Computed values

Task: estimate the DFT-r2SCAN result for BeZnSeTe (space group #25) (under uniaxial strain of +3.6% in the [001] direction).
Answer: mean lattice thermal conductivity at 300 K 16.38 W/(m K) and mean lattice thermal conductivity at 300 K with a single isotope of each element 17.57 W/(m K)

Q: What does PET-MAD-S 1.6 (machine-learned potential) give for Cd$_5$S$_3$Se$_2$ (space group #160)?
A: The mean lattice thermal conductivity at 300 K is 5.314 W/(m K), the lattice thermal conductivity across the c axis at 300 K is 5.785 W/(m K), the lattice thermal conductivity along the c axis at 300 K is 4.372 W/(m K) and the mean lattice thermal conductivity at 300 K with a single isotope of each element is 5.463 W/(m K).

Task: estimate the DFT-r2SCAN result for BaB$_2$C$_2$ (space group #140) (remark: doubtful).
Answer: mean lattice thermal conductivity at 300 K 32.45 W/(m K), lattice thermal conductivity across the c axis at 300 K 40.39 W/(m K) and mean lattice thermal conductivity at 300 K with a single isotope of each element 35.22 W/(m K)

Q: What does DFT-r2SCAN give for NaLaAuAs (space group #216)?
A: The mean lattice thermal conductivity at 300 K is 1.029 W/(m K) and the mean lattice thermal conductivity at 300 K with a single isotope of each element is 1.029 W/(m K).